Ba2O3Sr in Fddd, No. 70, (102) surface plane, outermost layer BaSrO2, subsurface Ba2O2, from the bulk band edges
functional: r2SCAN meta-GGA
surface electron affinity: 0.60 eV